Computed values

hexagonal Ir3Zr5N (No. 193), H_i by r²SCAN -> binding energy of a single interstitial H atom 0.16 eV, change in cell volume induced by one extra hydrogen atom 3.1 Å3, M_tot(host cell + one H atom) − M_tot(host cell) 0.00 Bohr magnetons
orthorhombic BeTa2B3 (No. 69), H_i by r²SCAN -> binding energy of a single interstitial H atom -1.86 eV, change in cell volume induced by one extra hydrogen atom 2.6 Å3, M_tot(host cell + one H atom) − M_tot(host cell) 0.00 Bohr magnetons